Simulation summary

Q: What does r²SCAN give for a dilute Cu solute in L10 FePt (P4/mmm) (remark: it replaces Fe)?
A: The heat of solution at saturation is 0.24 eV and the change of volume is -0.6 Å³ per solute atom.

Q: What does r²SCAN give for an isolated Cu solute atom in Ti3SiC2 (#194) (remark: it replaces Si)?
A: The heat of solution at saturation is 0.54 eV and the change of volume is 1.9 Å³ per solute atom.

Q: What does r²SCAN give for an isolated Mn solute atom in ThCr2Si2-type SrCo2Si2 (remark: it replaces Co)?
A: The heat of solution at saturation is 1.09 eV, the change of volume is 4.4 Å³ per solute atom and the solute moment is 2.9 μB.

Task: estimate the r²SCAN result for a dilute Ta-for-Mo substitution in MoN (#194).
Answer: heat of solution at saturation -0.32 eV and change of volume 1.5 Å³ per solute atom

Q: What does r²SCAN give for an isolated Sn solute atom in ThAuSi (#187) (remark: it replaces Si)?
A: The heat of solution at saturation is 0.35 eV and the change of volume is 11.3 Å³ per solute atom.

Q: What does r²SCAN give for an isolated Pd solute atom in Co2Ta9S6 (#189) (remark: it replaces S)?
A: The heat of solution at saturation is 0.87 eV and the change of volume is -2.1 Å³ per solute atom.

Task: estimate the r²SCAN result for an isolated Mn solute atom in TiS (#187) (remark: it replaces Ti).
Answer: heat of solution at saturation 1.00 eV, change of volume 2.0 Å³ per solute atom and solute moment 3.7 μB